## Mn1 Ni2 Y1 (R-3m)
r2SCAN results
ħω_p: 3.27 eV
Fermi-surface rms average of v_F: 3.75 ×10⁵ m/s
ρ_0λ product: 18.2 ×10⁻¹⁶ Ω m²
min. plasma freq.: 2.45 eV
largest principal plasma frequency: 3.60 eV
ρλ along the most favorable axis: 15.0 ×10⁻¹⁶ Ω m²

## BaSrCa2In2 (P-3m1)
r2SCAN results
principal component of the electric field gradient at the indium site: 9.99 ×10²¹ V/m²
In quadrupolar asymmetry parameter η_Q: 0.00
absolute value of eQV_zz/h at the indium nucleus: 187 MHz
highest NQR transition frequency for In: 31.1 MHz

## Ca2 Ge3 O8 (C2/m)
r2SCAN results
electron Fröhlich parameter α_e: 1.67
E_b (electron polaron): 129 meV
electron polaron mass: 0.54 m_0
⟨ħω_LO⟩: 76 meV

## Ag1 Au2 F8 (P-1)
r²SCAN+rVV10 results
stiffness coefficient c44: 10.1 GPa
stiffness coefficient c55: 8.8 GPa
stiffness coefficient c66: 7.0 GPa
stiffness coefficient c14: -0.2 GPa
stiffness coefficient c15: -1.3 GPa
stiffness coefficient c16: -0.6 GPa

## C2 Nb1 Ta2 W1 (P3m1)
PBEsol results
volume per atom: 13.3 Å³/atom

## VCr4Al (F-43m)
r2SCAN results
unscreened free-carrier plasma energy ħω_p: 4.06 eV
lowest bulk plasmon energy: 20.71 eV
−ε_1/ε_2 at 633 nm: 0.03
solar absorptance of an opaque sample: 34 %
T_lum (film thickness 10 nm): 9 %
mean imaginary part of the interband dielectric function from 800 to 2500 nm: 53

## TaPd2Au2 (C2/m)
r2SCAN results
principal component of the electric field gradient at the tantalum site: 8.33 ×10²¹ V/m²
Ta quadrupolar asymmetry parameter η_Q: 0.85
absolute value of eQV_zz/h at the tantalum nucleus: 639 MHz
highest NQR transition frequency for Ta: 126 MHz
principal component of the electric field gradient at the palladium site: -4.29 ×10²¹ V/m²
Pd quadrupolar asymmetry parameter η_Q: 0.29

## MgLa/6H-SiC (0001) interface
r²SCAN with HSE06 band edges results
remark: this method failed its lab check
Schottky barrier to the conduction band: 1.17 eV
Schottky barrier to the valence band: 1.74 eV